First-principles data

crystal & space group & system & theory & remark & result & experiment \\
\hline
Cl$_{2}$F$_{4}$K$_{2}$S & No. 87 & - & PBEsol & - & ε(0) 13 & - \\
N$_{2}$TiZn & No. 141 & - & LDA & - & atomic volume 9 Å³ per atom & - \\
CGe$_{3}$Si$_{2}$Sn$_{2}$ & No. 38 & - & v2-sregTM & doubtful: the k-mesh, or the interpolation on it, may be too coarse & electronic density of states near the Fermi level (within about 0.2 eV) 0.129 states/eV per atom & - \\
Fd$\bar{3}$m Si(111)/Fm$\bar{3}$m CaF$_{2}$(111) heterostructure & - & - & r²SCAN+rVV10 with HSE06 band edges & - & E$_{v}$(Si) - E$_{v}$(CaF$_{2}$) 4.25 eV; E$_{c}$(Si) - E$_{c}$(CaF$_{2}$) -4.12 eV & the interface of CaF2 with Si: conduction band offset 2.8 eV (in size, (111) face, average value, photoemission) \\
CuNa$_{2}$O$_{10}$Si$_{4}$ & No. 2 & - & r²SCAN & - & G 37.5 GPa; modulus of elasticity in tension 92.5 GPa; Poisson's ratio 0.23; mass density 2.97 g/cm³; K 47.3 GPa; universal anisotropy index (5G_V/G$_{R}$ + K$_{V}$/K$_{R}$ − 6) 1.8 & density 2.9 g/cm³ (litidionite type, triclinic, single crystal) \\
MnFeF5 & C2/c & - & HSE06, on the structure from r²SCAN+U, of the electrons alone, at long wavelengths & - & birefringence magnitude 0.132; index of refraction 1.602 & - \\
Co$_{2}$Mo$_{3}$Rh$_{2}$Ta & No. 42 & - & r²SCAN+rVV10 & - & electronic density of states near the Fermi level (within about 0.2 eV) 0.703 states/eV per atom & - \\
Cu$_{4}$PdSb & No. 216 & at 4 GPa & r²SCAN & - & a-axis lattice constant 6.854 Å; mass density 9.949 g/cm³; mean NN distance 2.556 Å; smallest first-neighbour distance of copper 2.414 Å; maximum first-shell bond length around copper 2.433 Å; change in cell volume -2.668 % & - \\
MgO$_{4}$PdZn & No. 74 & - & r²SCAN & - & √⟨u²⟩ per Cartesian component for Mg at 298 K 0.070 Å; √⟨u²⟩ per Cartesian component for Zn at 298 K 0.076 Å; √⟨u²⟩ per Cartesian component for Pd at 298 K 0.053 Å; √⟨u²⟩ per Cartesian component for O at 298 K 0.070 Å & - \\
GeSi3 & P-4m2 & interstitial Na & a hydrogen-like model (on r²SCAN's band mass) & a hydrogen-like estimate & donor ionization energy ΔE$_{D}$ from the conduction band edge 0.03 eV; ionisation energy of the defect's deepest level with respect to the closer band edge 0.03 eV & - \\
CuPd$_{2}$Zn$_{9}$ & No. 2 & - & r²SCAN & - & elastic modulus c$_{24}$ 0.7 GPa; elastic modulus c$_{25}$ 13.8 GPa; elastic modulus c$_{26}$ -6.8 GPa; elastic modulus c$_{34}$ 4.7 GPa; elastic modulus c$_{35}$ -31.5 GPa; elastic modulus c$_{36}$ 5.0 GPa & - \\
Y3AsTe2 & Immm & - & r²SCAN+rVV10 & - & Re(ε) at 633 nm 2.4; imaginary permittivity ε″ at 633 nm 3.4 & - \\